Calculated properties

Crystal  Space group  Functional  Remark  Result
monoclinic ordered Ba0.5Sr0.5O4  C2  vdW-DF2  -  unit cell volume 285.6 Å³; number of atoms in the cell 20
orthorhombic Ca2AgAuAs2  Pmma  DFT-r2SCAN  -  unit cell volume (12 atoms) 269.0 Å³
tetragonal Hf4VC5  I4/mmm  PET-MAD-S 1.6 (machine-learned potential)  -  unit cell volume (20 atoms) 236.8 Å³
trigonal Hf2Ni3CuGa2  P3m1  PET-OMat-S (machine-learned potential)  -  unit cell volume 117.1 Å³; number of atoms in the cell 8; volume per atom 14.63 Å³
tetragonal AuCuIn4  I422  DFT-PBEsol  -  unit cell volume 244.4 Å³; number of formula units Z 2
hexagonal CoNi2  P63/mmc  DFT-r2SCAN  -  unit cell volume (Z = 2) 63.36 Å³
orthorhombic InAl2NP2  Imm2  DFT-PBEsol  -  unit cell volume (Z = 2) 217.7 Å³
Sr3B2Se6  Pnnm  r2SCAN+rVV10  -  unit cell volume 639.8 Å³; number of atoms in the cell 22
monoclinic Al4As2NSb  Pm  DFT-PBE  -  unit cell volume 165.9 Å³; number of formula units Z 1
Ag2PtPd  P4/mmm  DFT-r2SCAN  -  unit cell volume 64.46 Å³; number of atoms in the cell 4
triclinic AcLaTl2Te3Se  P1  DFT-r2SCAN  -  unit cell volume (16 atoms) 610.8 Å³
orthorhombic Cs3TaO2S2  Imm2  DFT-r2SCAN  -  unit cell volume (16 atoms) 567.9 Å³
cubic BaSrZn  F-43m  DFT-PBEsol  -  unit cell volume 484.2 Å³; number of formula units Z 4
tetragonal SrAgAl6  P4/mmm  PET-OMat-S (machine-learned potential)  -  unit cell volume (8 atoms) 168.1 Å³
CO  Pnma  PBEsol+D3(BJ)  doubtful: it relaxed to a cell whose proportions differ from the given one's by over 8%  unit cell volume (Z = 4) 164.7 Å³
Cu6AlSi  Pmm2  DFT-PBEsol  -  unit cell volume 93.84 Å³; number of formula units Z 1